Computed values

[Meep, on r²SCAN+rVV10 with the gap of HSE06] BaBi2O4 (space group C2/m): efficiency η of a metalens zone (λ = 532 nm) = 42.7 %
[Meep, on r²SCAN+rVV10 with the gap of HSE06] CaAl2O4 (space group P21/m): efficiency η of a metalens zone (λ = 532 nm) = 14 %